First-principles data

Formula	Space group	System	Functional	Result
C9H6AuClN3PS3	P-1	pressurized to 2 GPa	rVV10	calculated smallest direct gap 2.675 eV
Sr2BiCl	R-3m	-	HSE06 hybrid DFT	calculated smallest direct gap 1.130 eV
Ca2Ge3O8 (110)	C2/m	film thickness 5.1 Å	HISS	calculated smallest direct gap 5.844 eV
Ba4BiAsO8	Cmmm	+1.5% [100] uniaxial strain, lateral dimensions fixed	HISS+SOC	calculated smallest direct gap 3.465 eV; energy relative to the unstrained cell 2.067 meV/atom; uniaxial stress, positive in tension 2.624 GPa
SrCaAg2AsP	P-3m1	biaxially strained by -1.5% in the (0001) plane	HSE06 hybrid DFT	calculated smallest direct gap 0.657 eV; energy relative to the unstrained cell 5.969 meV/atom; mean in-plane stress, positive in tension -2.821 GPa
GeSi3	P-4m2	pressurized to 0.5 GPa	HSE06 hybrid DFT	calculated smallest direct gap 1.244 eV
Ga2AlP2As	Imm2	-	HSE06 hybrid DFT	calculated smallest direct gap 2.508 eV
Mg3ZnPb2S4Se2	P1	biaxially strained by -0.75% in the (001) plane	HSE06 hybrid DFT	calculated smallest direct gap 2.696 eV; energy relative to the unstrained cell 0.489 meV/atom; mean in-plane stress, positive in tension -0.360 GPa
HgZn2Te3 (100)	I-4m2	film thickness 4.4 Å	HSE12	calculated smallest direct gap 2.642 eV
CaSiF6	Fm-3m	at the lattice parameters of CaTiF6	DFT-LDA	calculated smallest direct gap 6.830 eV
Bi2WO6	C2/m	-4.5% uniaxial strain along [010], other dimensions held	B1WC	calculated smallest direct gap 3.253 eV
In4Se3S	R3m	+2% biaxial strain parallel to (0001), zero out-of-plane strain	HSE06+D3(BJ)	calculated smallest direct gap 0.943 eV; energy relative to the unstrained cell 6.890 meV/atom; mean in-plane stress, positive in tension 1.924 GPa
MgGeTeO6	P312	-	GW (G0W0@HSE06)	calculated smallest direct gap 6.375 eV
MgS	R3m	-	evGW@r2SCAN	calculated smallest direct gap 5.891 eV
Ge3Si (110)	I-42d	H-passivated thin film, t = 7.9 Å	DFT (PBEsol)	calculated smallest direct gap 1.140 eV
Be2SnGePAs3	P1	-	DFT-LDA	calculated smallest direct gap 0.951 eV